YCuOSe (P4/nmm)
functional: r²SCAN
bulk modulus K: 91 GPa

Co8AlSi4 (R-3m), (0001) surface
functional: r²SCAN
specific surface energy: 2.21 J m-2

YFeAl₁₁ (C2/m, No. 12)
functional: r²SCAN
electronic density of states at the Fermi level N(EF): 0.39 per eV per atom

SrCaTeSe (R3m, No. 160), for T = 300 K
functional: r²SCAN+rVV10
cutoff frequency for 50% of the phonon heat transport in 100 nm grains: 67 cm^-1
cutoff frequency for 90% of the phonon heat transport in 100 nm grains: 116 cm^-1

Ni7Ir3 (C2/m), (11-2) surface
functional: RPBE
DFT-RPBE adsorption energy Ead of molecularly adsorbed H₂O: -0.12 eV

ScNiRuP2 (I-4m2)
functional: r²SCAN
ΔHf: -0.95 eV atom⁻¹

TaNb6Sb (Pm-3)
functional: r²SCAN
imaginary part of the interband dielectric function at 3 eV: 19
imaginary part of the interband dielectric function at 5 eV: 12

zirconium(III) nitride(101̄0) (P6₃/mmc, No. 194)
functional: r²SCAN
specific surface energy: 2.09 J m-2

BaSr₅Te₆ (C2/m, No. 12)
functional: r²SCAN and r²SCAN+rVV10
clamped-ion dielectric permittivity ε(∞): 5.38
ionic contribution to the dielectric constant: 5.06
optical index n: 2.32
optical birefringence: 0.001
below-gap reflectance: 0.158
electronic polarisability: 64.7 Å³ per formula unit

Ti₄Si₃GeS₄ (I4̄2m, No. 121)
functional: DFT-LDA
mean density of states in a window of roughly ±0.4 eV centred on EF: 0.264 states/eV per atom

CaPdZnAl (R3m, No. 160)
functional: r²SCAN
rigidity modulus: 29.9 GPa
modulus of elasticity: 77.0 GPa
lateral contraction ratio ν: 0.29
volumetric mass density: 4.73 g/cm³
K: 54.8 GPa
universal elastic anisotropy index: 2.0

W₅Pt₃ (Cmmm, No. 65)
functional: r²SCAN
ΔHf: -0.10 eV atom⁻¹

Rb3Cu2MgCl9 (P-3m1)
functional: r²SCAN
shortest Cu–Cl bond length: 2.43 Å
shortest Mg–Cl bond length: 2.50 Å
shortest Rb–Cl bond length: 3.46 Å

Cs₆H₂BrF₃ (C2/m, No. 12)
functional: r²SCAN+rVV10
calculated minimum vertical gap between the valence and conduction bands: 3.71 eV

YMgZn₂ (P6₃/mmc, No. 194)
functional: r²SCAN
shortest Zn–Zn distance: 2.57 Å
shortest Mg–Zn bond length: 2.83 Å
shortest Y–Zn bond length: 2.93 Å

ThHTeI (R3m, No. 160)
functional: r²SCAN+rVV10
centroid of the occupied Te 5s PDOS (E_VBM = 0): -9.58 eV
per-atom electron population of the occupied Te(5p) states: 4.3
centroid of the occupied Te 5p PDOS (E_VBM = 0): -1.05 eV
per-atom electron population of the occupied I(5p) states: 5.1
centroid of the occupied I 5p PDOS (E_VBM = 0): -2.79 eV

C2A (Fmmm, No. 69), vacant calcium site
functional: r²SCAN with HSE06 band edges
remark: further charges may be stable
PL FWHM (300 K, electron capture, initial charge -1): 0.70 eV

Sb4Te3 (C2/m), Sn substituting for Sb (site 4 of 4), 1 in 24
functional: BEEF-vdW
ΔE_sub: -0.31 eV

hafnium(IV) oxide (Pca2₁, No. 29), magnesium incorporated on the hafnium sublattice neighboring fluorine incorporated on the oxygen sublattice
functional: HSE
trap level Et − Ev (−/3−): 5.77 eV
trap depth Ec − Et (−/3−): 0.31 eV

Sb₂Se (P3̄m1, No. 164)
functional: r²SCAN+rVV10
V/N: 29.0 Å^3/atom

NbW5 (Cmmm), (010) surface, ending in half a plane of NbW over 2 W
functional: r²SCAN
work function φ: 3.54 eV

Mg3MoO6 (R3)
functional: a search for surface states (r²SCAN)
remark: a learned potential puts a cut that couldn't be used 0.43 J/m² lower
semilocal-DFT surface bandgap: 1.50 eV

MnNiZn (Imm2, No. 44)
functional: r²SCAN
bulk modulus K: 134 GPa

K₃In₂I₅ (C2/m, No. 12)
functional: HSEsol
calculated lowest direct bandgap: 3.089 eV